First-principles data

| compound | symmetry | case | method | remark | result |
|---|---|---|---|---|---|
| Al3Ga4As7 | Imm2, #44 | P dopant on an As site (site 4 of 7), 1 in 14 | LDA | doubtful: it includes the strain energy of another functional's geometry | substitution energy -0.14 eV |
| CuAu-ordered Ga0.5Al0.5As | - | (112) facet, top layer GaAlAs2, then GaAlAs2 | r²SCAN | - | theoretical energy gap at the surface 1.29 eV |
| Hf3SiC2 | P6_3/mmc, #194 | - | r²SCAN | - | shear modulus 137 GPa; modulus of elasticity in tension 332 GPa |
| orthorhombic iridium monosilicide | - | - | HSE06 | - | DOS within ~0.4 eV of E_F 0.226 states/eV per atom |